Simulation summary

Calculations on Ca₂LaBiO₆ in P2₁/c, No. 14 with r²SCAN yield an energy offset between the first and second valence bands of 0.00 eV. Calculations on K2S2O8 in P-1 with r²SCAN yield an energy offset between the first and second valence bands of 0.04 eV. Calculations on FrGaH₄ in P4₂/nmc, No. 137 with r²SCAN yield an energy offset between the first and second valence bands of 0.00 eV. With r2SCAN+rVV10, we obtain for CsYSeS in P-3m1, No. 164 an energy offset between the first and second valence bands of 0.00 eV. With r2SCAN+rVV10, we obtain for RaSbO₂At in Cmcm, No. 63 an energy offset between the first and second valence bands of 0.34 eV. With r²SCAN, we obtain for ordered Cd₀.₂Zn₀.₈Se in I-4m2, No. 119 an energy offset between the first and second valence bands of 0.00 eV. With r2SCAN+rVV10, we obtain for Cs₃TbTm₂Se₆ in C2/m, No. 12 an energy offset between the first and second valence bands of 0.00 eV. With r²SCAN, we obtain for cadmium selenate in Pmn2₁, No. 31 an energy offset between the first and second valence bands of 0.00 eV. Calculations on Cs4ZrO4 in P21/c with r2SCAN+rVV10 yield an energy offset between the first and second valence bands of 0.00 eV. Calculations on La3BiO4Se3 in Amm2 with r²SCAN yield an energy offset between the first and second valence bands of 0.06 eV. Calculations on Na₃B₅O₉·H₂O in Pca2₁, No. 29 with r²SCAN yield an energy offset between the first and second valence bands of 0.00 eV. With r²SCAN, we obtain for ordered AgGa₀.₅Al₀.₅O₂ in P-3m1, No. 164 an energy offset between the first and second valence bands of 0.00 eV. With r²SCAN, we obtain for Y₃AgSnS₇ in P6₃, No. 173 an energy offset between the first and second valence bands of 0.00 eV. With r2SCAN+rVV10, we obtain for CsTmZnS₃ in Cmcm, No. 63 an energy offset between the first and second valence bands of 0.03 eV. Calculations on Sc₂SnSe₄ in Fd-3m, No. 227 with r2SCAN+rVV10 yield an energy offset between the first and second valence bands of 0.00 eV. Calculations on KAc(SeO₃)₂ in R-3, No. 148 with r²SCAN yield an energy offset between the first and second valence bands of 0.72 eV.